Q: What does DFT (r2SCAN) give for MgHgO2 (C2/c)?
A: The field gradient Vzz (Mg) is -1.25 ×10²¹ V/m², the field gradient's asymmetry (Mg) is 0.98, the quadrupole coupling size (Mg) is 6.01 MHz, the highest NQR line (Mg) is 1.60 MHz, the field gradient Vzz (O) is 12.9 ×10²¹ V/m² and the field gradient's asymmetry (O) is 0.05.

Task: estimate the r2SCAN+U result for tetragonal Cs4LiNp3O12 (I4/mmm).
Answer: electrons per atom (filled shells, O 2p) 4.6 and band centre from the valence band top (filled shells, O 2p) -1.98 eV